Simulation summary

Formula	Symmetry	Functional	DOS at the Fermi level [per eV per atom]
La3Ta2As2N4	I4/mmm, tetragonal	r²SCAN	0.13
Y2RhIn8	P4/mmm, tetragonal	r²SCAN	0.36
Co4Al5Si	C2/m, monoclinic	r²SCAN	0.54
Zr2CTe	R3m, rhombohedral	r²SCAN	0.18
In2U3Se6	C2/m, monoclinic	r²SCAN+rVV10	0.44
EuPd3	Pm-3m, cubic	r²SCAN	1.51
LaAg3Sn2	C2/m	r²SCAN	0.29
Ca3Cu2Au4	C2/m, monoclinic	r²SCAN	0.33
Pd2Cu3Ag	P4/mmm, tetragonal	r²SCAN	0.22
Zr3C2N	C2/c	r²SCAN	0.20
Ti2CAs	R3m, rhombohedral	r²SCAN	0.65
Mn4ZnSnC2	P-6m2, hexagonal	r²SCAN	0.35
Ba7Sn3O2	Cmmm, orthorhombic	r²SCAN	0.21
Tl2GeAs2Te6	P-3, trigonal	r²SCAN+rVV10	0.091
LaIrZn	Pnma, orthorhombic	r²SCAN	0.46
LaNiPdSi2	I-4m2, tetragonal	r²SCAN	0.61
Hf6PtAu	Pm-3, cubic	r²SCAN	0.94
Ba2Zn5In3	P-4m2, tetragonal	r²SCAN	0.47
HfCu3Zn	P21/m	r²SCAN	0.42
MoCr10C3	Fm-3m	r²SCAN	0.53
antiperovskite La3InO	-	r²SCAN+rVV10	0.52
HfRh2Pt	P4/mmm, tetragonal	r²SCAN	0.57
Ca2Co2RhIr2B4	Fmmm, orthorhombic	r²SCAN	0.42
Sc2PdO	C2/m	r²SCAN	0.53